DFT results

Crystal & Symmetry & Method & Result \\
\hline
trigonal MgTiTa$_{2}$N$_{4}$ & #164 & DFT (r2SCAN) & unit-cell volume 80.96 Å³; number of atoms in the cell 8 \\
RbRa2SbBr2 & P63/mmc & r2SCAN+rVV10 & cell volume V (Z = 2) 535.3 Å³ \\